Computed values

At the DFT-r2SCAN level, NbW3 (space group P4/mmm) shows a Debye characteristic temperature from elastic data of 363.7 K.